According to GGA-PBEsol, orthorhombic NaO$_3$ (space group Imm2) has an E$_f$ of -0.60 eV per atom.
At the r2SCAN shifted to the HSE06 gap level, Sr3Y2PuN6 (space group #12) shows a refractive index n for 589 nm light polarised at 8° to the c axis of 2.54, a refractive index n along [010] at λ = 589 nm of 2.90 and a refractive index at 589 nm nearly normal to the bc plane of 2.92.
At the HSE06 hybrid DFT level, cubic LiNbOsPb (space group F-43m) shows a CBM effective mass of 0.43 m_e.
According to HSE06 hybrid DFT, ZrTi4S8 (space group R-3m) has a theoretical band gap of 0.00 eV.